DFT results

When the chromium niobium vanadium oxide CrNbVO6 [P42nm, tetragonal] is calculated with PBE+U, the ρ is 5.00 g cm⁻³.
We ran r2SCAN+U on the lanthanum zinc nickel oxide La2ZnNiO6 [R-3, rhombohedral] and found that its calculated band-gap energy is 1.26 eV.
Experiment gives Zr (α (hcp), P63/mmc) a mean surface energy of 1.9 J/m². When Zr(111) surface [Fm-3m, cubic] (slab thickness = 5.1 Å) is calculated with PBEsol, the E_surf is 1.66 J/m2.
When Ba4CuO5 [Cmcm] is calculated with r2SCAN+rVV10, the ρ is 6.02 g cm⁻³, the E_hull (compound itself excluded from the hull) is 22 meV atom⁻¹ and the cohesive energy per atom is 5.19 eV/atom.
When CoFeP3S [P21, monoclinic] is calculated with r2SCAN, the ρ is 5.08 g cm⁻³, the E_hull (compound itself excluded from the hull) is 40 meV atom⁻¹ and the cohesive energy per atom is 4.23 eV/atom.
When ThPtIn intermetallic [P-62m, hexagonal] is calculated with PBEsol, the room-temperature resistivity is 46.2 μΩ cm.
When the potassium magnesium hydride K2MgH4 [I4/mmm, tetragonal] is calculated with r2SCAN, the ρ is 1.63 g cm⁻³, the E_hull (compound itself excluded from the hull) is -6 meV atom⁻¹ and the cohesive energy per atom is 2.17 eV/atom.
When cubic perovskite CdCsF3 [Pm-3m, cubic] is calculated with PBEsol, the calculated minimum vertical band gap is 4.368 eV.
We ran r2SCAN on the lithium magnesium ruthenium hydride Li2MgRuH6 [P-31m, trigonal] and found that its cell volume per atom is 10.4 Å3/atom.
We ran r2SCAN on NbNTe [Pmmn, orthorhombic] and found that its ΔE_f is -0.77 eV/atom.
When the titanium niobium molybdenum nitride Ti2NbMoN4 [Cmmm, orthorhombic] is calculated with PBEsol, the softest optical mode frequency at q = 0 (negative if unstable) is -142.1 cm⁻¹.
When the indium aluminum oxide InAlO3 [R-3c, rhombohedral] is calculated with MACE-MPA-0 (machine-learned potential), the bulk elastic modulus is 176 GPa.